r2SCANh predicts that BeRh2O4 (Pnma) has a unit-cell volume of 268.0 Å³ and a number of atoms in the cell of 28. r2SCAN+rVV10 predicts that orthorhombic InSe (Pnnm, no. 58) has a unit-cell volume (8 atoms) of 210.3 Å³. r²SCAN predicts that tetragonal Sc$_{2}$AsS (P4/mmm, no. 123) has a unit-cell volume of 76.52 Å³ and a number of formula units Z of 1. r²SCAN predicts that orthorhombic RbMgAlH$_{6}$ (Imma, no. 74) has a unit-cell volume of 437.0 Å³ and a number of atoms in the cell of 36. PBEsol predicts that L21 Ru$_{2}$FeSi has a unit-cell volume (16 atoms) of 200.0 Å³. PBE gives orthorhombic Fe$_{2}$CuGe$_{2}$ (Pmma, no. 51) a unit-cell volume of 133.8 Å³ and a number of atoms in the cell of 10. r2SCAN+rVV10 gives rhombohedral Sc$_{2}$Hf$_{2}$Co$_{3}$ (R$\bar{3}$m, no. 166) a unit-cell volume (hexagonal axes, Z = 3) of 349.8 Å³. r²SCAN gives hexagonal Ti$_{3}$Co$_{2}$Au$_{3}$ (P$\bar{6}$2m, no. 189) a unit-cell volume of 119.4 Å³ and a number of atoms in the cell of 8. N12 gives trigonal NbMn$_{8}$Ni$_{3}$ (P3m1, no. 156) (remark: doubtful) a unit-cell volume (12 atoms) of 135.2 Å³ and a volume per atom of 11.27 Å³. PBEsol predicts that B2 PdAl (Pm-3m) has a unit-cell volume (Z = 1) of 28.49 Å³ and a volume per atom of 14.25 Å³. r2SCAN+rVV10 predicts that Er(OH)Se (R-3m) has a unit-cell volume (hexagonal axes, 24 atoms) of 374.6 Å³ and a volume per atom of 15.61 Å³. PBEsol gives tetragonal Cd$_{5}$Se$_{2}$Te$_{3}$ (I$\bar{4}$m2, no. 119) a unit-cell volume of 633.1 Å³, a number of formula units Z of 2 and a volume per atom of 31.65 Å³. r²SCAN gives tetragonal Cu$_{2}$SrSnSe$_{4}$ (I$\bar{4}$2m, no. 121) a unit-cell volume (16 atoms) of 403.0 Å³. HSE06 predicts that tetragonal InPS$_{4}$ (I$\bar{4}$, no. 82) has a unit-cell volume of 305.3 Å³ and a number of atoms in the cell of 12. r²SCAN gives KB4CN3 (P63/mmc) a unit-cell volume (Z = 2) of 241.7 Å³. PBEsol predicts that orthorhombic MgYNO (Pca2$_{1}$, no. 29) has a unit-cell volume of 201.5 Å³ and a number of atoms in the cell of 16. SevenNet-l3i5 (machine-learned potential) gives tetragonal MoWFe$_{6}$Si$_{4}$ (I4/mmm, no. 139) a unit-cell volume of 282.6 Å³ and a number of formula units Z of 2. r²SCAN gives WCr4Al (F-43m) a unit-cell volume (Z = 4) of 303.6 Å³. HSE06 predicts that cubic Mg$_{3}$ZnN (Pm$\bar{3}$m, no. 221) has a unit-cell volume (Z = 1) of 77.76 Å³. r2SCAN+rVV10 gives rhombohedral SrPb$_{2}$Br$_{6}$ (R$\bar{3}$m, no. 166) a unit-cell volume (hexagonal axes, Z = 3) of 959.3 Å³. PET-OMat-S (machine-learned potential) predicts that rhombohedral Co$_{5}$Os (R32, no. 155) has a unit-cell volume (hexagonal axes, 18 atoms) of 200.7 Å³. GFN1-xTB (tight binding) gives orthorhombic ordered Al$_{0.5}$Ga$_{0.5}$Sb$_{0.25}$As$_{0.75}$ (Pmm2, no. 25) a unit-cell volume of 191.4 Å³ and a number of atoms in the cell of 8. r2SCAN+D3(BJ) predicts that tetragonal Pd$_{2}$AgCu$_{3}$ (P4/mmm, no. 123) has a unit-cell volume of 79.69 Å³ and a number of formula units Z of 1. r2SCAN+rVV10 predicts that tetragonal AgAl$_{2}$AsSe$_{2}$ (I$\bar{4}$m2, no. 119) has a unit-cell volume (Z = 2) of 285.5 Å³ and a volume per atom of 23.79 Å³. PBEsol predicts that monoclinic YNbO$_{4}$ (P2$_{1}$, no. 4) has a unit-cell volume (Z = 2) of 141.2 Å³ and a volume per atom of 11.77 Å³. HSE06 predicts that tetragonal NbRuCu$_{2}$ (P4/mmm, no. 123) has a unit-cell volume of 54.64 Å³ and a number of formula units Z of 1. PBE gives orthorhombic Si$_{2}$CGe (Pmm2, no. 25) a unit-cell volume (Z = 1) of 63.21 Å³ and a volume per atom of 15.80 Å³. LDA gives rock-salt CdS (Fm$\bar{3}$m, no. 225) a unit-cell volume (Z = 4) of 152.3 Å³. r²SCAN predicts that trigonal NiAuAl$_{2}$ (P3m1, no. 156) has a unit-cell volume (4 atoms) of 58.98 Å³. HSE06 predicts that orthorhombic NiAg$_{5}$Au$_{2}$In$_{16}$ (I222, no. 23) has a unit-cell volume of 1062 Å³ and a number of formula units Z of 2. PBEsol gives trigonal ordered In$_{0.5}$Al$_{0.5}$BN$_{2}$ (P3m1, no. 156) a unit-cell volume of 73.87 Å³, a number of atoms in the cell of 8 and a volume per atom of 9.234 Å³. MACE-MPA-0 (machine-learned potential) predicts that tetragonal WCo$_{8}$ (I4/mmm, no. 139) has a unit-cell volume (18 atoms) of 202.2 Å³.